First-principles data

cubic SrY₂O₄ (strontium yttrium oxide) (Fd3̄m)
functional: DFT (r2SCAN)
average on-site IFC (Sr): 137 N/m
average on-site IFC (Y): 239 N/m
average on-site IFC (O): 146 N/m

tetragonal TaTiPd₂ (P4mm)
functional: PET-MAD-S 1.6 (machine-learned potential)
elastic stiffness c44: 93.78 GPa
ν_VRH: 0.342
polycrystalline P-wave velocity: 4.525 km/s
transverse sound velocity vt of the polycrystalline aggregate: 2.220 km/s
elastic Debye temperature θD: 294.7 K

monoclinic MgV₂O₆ (magnesium metavanadate) (C2/m), at a temperature of 300 K
functional: DFT (r2SCAN)
a-axis lattice thermal conductivity: 2.7 W m⁻¹ K⁻¹
LTC along the b-axis: 4.7 W m⁻¹ K⁻¹
lattice thermal conductivity along [001]: 3.4 W m⁻¹ K⁻¹

monoclinic Ag₃Au₈Al₂ (P2/m)
functional: DFT (r2SCAN)
Ag 4d projected DOS at the Fermi level (states/eV per Ag atom): 0.035
Au 5d projected DOS at the Fermi level (states/eV per Au atom): 0.097
Al 3p projected DOS at the Fermi level (states/eV per Al atom): 0.45

tetragonal Ca₃Hf₅C₅O₃ (P4/nmm)
functional: DFT (r2SCAN)
rigidity modulus: 139 GPa
Young's modulus (Y): 332 GPa

MgInGaSe4 (I-4), at 300 K
functional: r²SCAN+rVV10
a-axis lattice thermal conductivity: 4.3 W m⁻¹ K⁻¹
LTC along the b-axis: 4.3 W m⁻¹ K⁻¹
lattice thermal conductivity along [001]: 6.7 W m⁻¹ K⁻¹

tetragonal ordered Ba₀.₈Sr₀.₂O (I4/m)
functional: DFT (r2SCAN)
vibrational free energy at 50 K: 31 meV atom⁻¹
vibrational free energy at 100 K: 27 meV atom⁻¹
vibrational free energy at 200 K: 6 meV atom⁻¹
vibrational free energy at 298 K: -25 meV atom⁻¹
vibrational free energy at 600 K: -162 meV atom⁻¹
vibrational free energy at 1000 K: -404 meV atom⁻¹

tetragonal Co₄PtFe₄ (I4/mmm)
functional: PBEsol+DMFT
maximum PM-phase persistent d-shell moment: 1.736 μB
highest instantaneous on-site magnetic moment of the d electrons: 2.369 μB
QP mass enhancement: 3.083